ScNbSn [P4/nmm]
functional: MACE-MPA-0 (machine-learned potential)
remark: doubtful: the cell is unstable against strain in DFT
elastic constant C11: 113.0 GPa
elastic constant C12: 117.0 GPa
elastic constant C13: 38.75 GPa
elastic constant C33: 126.3 GPa
elastic constant C44: 34.77 GPa

Al3CuPd2 [P-3m1, trigonal]
functional: EAM (force field)
elastic constant C11: 94.78 GPa
elastic constant C12: 66.87 GPa
elastic constant C13: 49.63 GPa
elastic constant C33: 139.3 GPa
elastic constant C44: -5.04 GPa

Pt2AgCu3Al2 [R3m]
functional: SevenNet-l3i5 (machine-learned potential)
elastic constant C11: 207.4 GPa
elastic constant C12: 131.6 GPa
elastic constant C13: 99.24 GPa
elastic constant C33: 272.5 GPa
elastic constant C44: 9.85 GPa